Mn5Be3Si7 (Fmm2), double counting: fixed, bands: r2scan, kelvin: 600 by r2SCAN+DMFT at 600 K with a fixed double counting → smaller of the magnetic-ion shares of the valence and conduction band edge states in DMFT, taken as 0 when no gap exists or a wide band sets it 0.00 %, electronic heat capacity coefficient by DMFT 26 mJ/(mol K²)
InAlO3 (R-3) by DFT-r2SCAN → vibrational entropy at 50 K 3.5 J/(mol K), vibrational entropy at 100 K 15.0 J/(mol K), vibrational entropy at 200 K 47.0 J/(mol K), vibrational entropy at 298 K 78.5 J/(mol K), vibrational entropy at 600 K 151.0 J/(mol K), vibrational entropy at 1000 K 211.5 J/(mol K)